Simulation summary

HISS gives a tin atom occupying an antimony lattice site in MgCuSb (Cmc2$_{1}$) (substitution level 1/8) a DOS within ~0.4 eV of E$_{F}$ of 0.104 states/eV per atom. HSE06 gives a (010) slab of MnFeV$_{4}$O$_{12}$ (C2) (top layer 2 O, then MnV$_{2}$, from the bulk band edges) a surface electron affinity χ of 5.2 eV. r²SCAN gives Sr$_{2}$MgAu$_{3}$Ga$_{4}$ (P$\bar{4}$m2) a ⟨V$_{Bader}$⟩(Sr) of 19.2 Å^3, a ⟨V$_{Bader}$⟩(Mg) of 7.4 Å^3, a ⟨V$_{Bader}$⟩(Au) of 29.2 Å^3 and a ⟨V$_{Bader}$⟩(Ga) of 20.8 Å^3. r2SCAN+rVV10 gives Na4La3NpTe8 (R-3m) a convex hull distance ΔE$_{hull}$ of 1 meV atom⁻¹, a cohesive energy E$_{c}$ of 4.20 eV per atom, a mass per unit volume of 5.43 g/cc and a SOC-corrected formation energy of -1.528 eV per atom. r2SCAN+rVV10 with HSE06 band edges predicts that NiF$_{2}$(110) (P4$_{2}$/mnm) with a SiC(110) (F$\bar{4}$3m) overlayer has a valence band offset of SiC with respect to NiF$_{2}$ of 2.34 eV and a conduction band offset of SiC with respect to NiF$_{2}$ of -1.43 eV. r²SCAN gives K3LiIrO4 (C2/c) an n-type DOS effective mass of 26 m₀, a N$_{c}$ at 300 K of 3.4e+21 cm⁻³, a separation between the lowest conduction band and the next one of the same spin of 0.00 eV, a m$_{h}$ of 27 m₀, a DOS effective mass m*$_{DOS}$ (holes) of 14 m₀ and a hole effective density of states (Nv) at 300 K of 1.3e+21 cm⁻³. r2SCAN+rVV10 predicts that SrRuSi (P4/nmm) has a computed band gap of 0.0 eV. r2SCAN+rVV10 predicts that C16H19BrN2O2 (P21) has an a-axis hole effective mass of 7.8 m₀ and a hole effective mass along the b axis of 8.4 m₀. r2SCAN+U+rVV10 gives triclinic TlIn2TiI6 (thallium indium titanium iodide) (#1) a hole effective density of states (Nv) at 300 K of 1.9e+20 cm⁻³, an energy offset ΔE to the next same-spin valence band of 0.08 eV and an energy separation between the spin-up and spin-down valence-band maxima of 0.12 eV. r2SCAN+rVV10 gives SiC(110) (F$\bar{4}$3m) with a NaF(100) (Fm$\bar{3}$m) overlayer an ideal work of separation (W$_{sep}$) of 0.730 J m-2, a closest atomic contact across the interface of 1.70 Å and a dipole-induced potential shift at the interface of -2.29 eV. r2SCAN + spin-orbit coupling predicts that mobile electrons in Ba$_{5}$BiSbO$_{2}$ (P4/mmm) (remark: The undoped crystal's own electrons and holes change the coefficient by 10 μV/K or more up to 10¹⁸ per cm³ at 600 K and up to 10¹⁹ at 900 K, and the second set's often at heavier doping and lower temperature too. Those values hang on the gap, and on giving electrons and holes the same relaxation time. r2SCAN usually makes a gap too narrow. HSE06 gives these bands a gap of 0.52 eV) has a maximum PF/τ at 300 K of 2.5 ×10¹⁰ W/(m K² s), a maximum PF/τ at 600 K of 6.7 ×10¹⁰ W/(m K² s) and a maximum PF/τ at 900 K of 12 ×10¹⁰ W/(m K² s). r²SCAN gives Sr$_{4}$SnN$_{4}$ (P$\bar{1}$) an n-type DOS effective mass of 0.27 m₀, a N$_{c}$ at 300 K of 3.5e+18 cm⁻³, an energy separation between the two lowest conduction bands of 1.56 eV, a m$_{h}$ of 1.8 m₀, a DOS effective mass m*$_{DOS}$ (holes) of 2.0 m₀ and a hole effective density of states (Nv) at 300 K of 7.1e+19 cm⁻³.